Computed values

Compound	Symmetry	Functional	Result
orthorhombic PtRhO4	Cmmm, #65	r²SCAN	unit cell volume (12 atoms) 127.7 Å³
orthorhombic SnSiO4	Cmmm, #65	PET-MAD-S 1.6 (machine-learned potential)	cell volume V 118.5 Å³; number of atoms in the cell 12; volume per atom 9.875 Å³